Calculated properties

PbY2O2 in No. 139; DFT (r2SCAN); resistivity times mean free path along worst axis: 640 ×10⁻¹⁶ Ω m²